DFT results

formula; symmetry; theory; unit cell volume (24 atoms) [Å³]
orthorhombic Ba6Sr5Mg; Immm; r2SCAN; 1396